Formula  Space group  Functional  Result
triclinic Co2BaCsBr8  P-1, No. 2  r2SCAN+U+rVV10  shortest Co–Br bond length 2.39 angstrom; shortest Ba–Br bond length 3.21 angstrom; shortest Cs–Br bond length 3.66 angstrom
orthorhombic titanyl sulfate (TiO(SO4))  Pnma, No. 62  DFT-r2SCAN  shortest S–O bond length 1.46 angstrom; shortest Ti–O bond length 1.78 angstrom